{"formula": "ordered Ge0.5Si0.5O2", "sg": "Cmmm", "xc": "PET-OMAD-S+D3(BJ) (machine-learned potential)", "volume of the conventional unit cell (12 atoms) [Å³]": 102.1}
{"formula": "BaN2", "sg": "C2/c", "xc": "optB88-vdW", "cell volume V (Z = 4) [Å³]": 221.7}
{"formula": "InSb", "xc": "r2SCAN", "volume of the unit cell [Å³]": 281.8, "number of formula units Z": 4}
{"formula": "AgLi2IrH6", "sg": "P-3m1", "xc": "SevenNet-0 (machine-learned potential)", "volume of the conventional unit cell [Å³]": 108.5, "number of atoms in the cell": 10, "volume per atom [Å³]": 10.85}
{"formula": "BaSrZnP2", "sg": "Cmc2_1", "xc": "LDA", "cell volume (20 atoms) [Å³]": 508.0, "volume per atom [Å³]": 25.40}
{"formula": "Sn4C3Ge", "sg": "R3m", "xc": "PET-MAD-S 1.6 (machine-learned potential)", "cell volume (hexagonal axes) [Å³]": 446.2, "number of formula units Z": 3, "volume per atom [Å³]": 18.59}
{"formula": "Ca2Nb2O7", "sg": "Cc", "xc": "r2SCANh", "volume of the conventional unit cell [Å³]": 565.8, "number of formula units Z": 4}
{"formula": "MgHgBi", "sg": "F-43m", "xc": "SevenNet-0 (machine-learned potential)", "volume of the conventional unit cell [Å³]": 346.2, "number of formula units Z": 4}
{"formula": "t-HfO2", "xc": "PBE", "cell volume (6 atoms) [Å³]": 66.25, "volume per atom [Å³]": 11.04}
{"formula": "IrRu2NiGe2", "sg": "P-4m2", "xc": "SevenNet-l3i5 (machine-learned potential)", "volume of the unit cell (Z = 1) [Å³]": 84.75, "volume per atom [Å³]": 14.12}
{"formula": "L12 PtAu3", "sg": "Pm-3m", "xc": "PET-MAD-S 1.6 (machine-learned potential)", "conventional cell volume [Å³]": 68.58, "number of formula units Z": 1, "volume per atom [Å³]": 17.15}
{"formula": "Sc2B3C", "sg": "Fmmm", "xc": "r2SCAN", "cell volume V [Å³]": 454.1, "number of formula units Z": 8}
{"formula": "VPd2Cd", "sg": "Cmmm", "xc": "HSE06", "conventional cell volume (8 atoms) [Å³]": 122.5, "volume per atom [Å³]": 15.31}
{"formula": "Sc2PdCuAl4", "sg": "Amm2", "xc": "r2SCAN+rVV10", "volume of the conventional unit cell (16 atoms) [Å³]": 266.2}
{"formula": "Sc2TiAlO", "sg": "P4/mmm", "xc": "HSE06", "volume of the unit cell [Å³]": 78.26, "number of atoms in the cell": 5}
{"formula": "Gd3AmZr4O14", "sg": "R-3m", "xc": "r2SCAN", "unit cell volume (hexagonal axes) [Å³]": 891.7, "number of formula units Z": 3, "volume per atom [Å³]": 13.51}
{"formula": "SrMnIrAs2", "sg": "F222", "xc": "optPBE-vdW", "cell volume (20 atoms) [Å³]": 407.4}
{"formula": "C12H10O12Pb3", "sg": "C2/c", "xc": "r2SCAN+rVV10", "unit cell volume [Å³]": 1524, "number of formula units Z": 4}
{"formula": "Ga4Al2N5Sb", "sg": "P3m1", "xc": "PBEsol", "cell volume V (12 atoms) [Å³]": 162.4}
{"formula": "LaNbO4", "sg": "Cmmm", "xc": "r2SCAN", "unit cell volume (Z = 2) [Å³]": 177.0}
{"formula": "Li3CmI6", "sg": "C2", "xc": "r2SCAN+rVV10", "unit cell volume (20 atoms) [Å³]": 668.0, "volume per atom [Å³]": 33.40}
{"formula": "CsIO3", "sg": "Pmn21", "xc": "PBEsol+D3(BJ)", "conventional cell volume [Å³]": 184.0, "number of formula units Z": 2}
{"formula": "Nd7Cu8O16", "sg": "I4/mmm", "xc": "r2SCAN", "unit cell volume (Z = 2) [Å³]": 815.9}
{"formula": "SbPS", "sg": "P1", "xc": "r2SCAN+D3(BJ)", "unit cell volume (Z = 2) [Å³]": 157.3}
{"formula": "Rb2CuInBr6", "sg": "Fm-3m", "xc": "r2SCAN+rVV10", "unit cell volume [Å³]": 1194, "number of formula units Z": 4, "volume per atom [Å³]": 29.86}
{"formula": "TaNbCo2Al4", "sg": "P-4m2", "xc": "r2SCAN", "unit-cell volume [Å³]": 116.1, "number of atoms in the cell": 8, "volume per atom [Å³]": 14.51}
{"formula": "Cs2Te3", "sg": "Cmc2_1", "xc": "PET-OMAD-S+D3(BJ) (machine-learned potential)", "volume of the unit cell (Z = 4) [Å³]": 785.7}
{"formula": "KMn2FeO6", "sg": "C2/m", "xc": "r2SCAN+U", "volume of the unit cell [Å³]": 280.8, "number of formula units Z": 2}
{"formula": "Li2TaNbO6", "sg": "R3", "xc": "PBE", "conventional cell volume (hexagonal axes, 30 atoms) [Å³]": 325.5}
{"formula": "MgHg3SeTe2S", "sg": "Pm", "xc": "r2SCAN+rVV10", "cell volume V [Å³]": 242.8, "number of formula units Z": 1}
{"formula": "Cu2MoSe4", "sg": "P-42m", "xc": "LDA", "unit cell volume (Z = 1) [Å³]": 157.1}
{"formula": "RuPt4", "sg": "I4/mmm", "xc": "SevenNet-0 (machine-learned potential)", "unit-cell volume [Å³]": 154.3, "number of formula units Z": 2}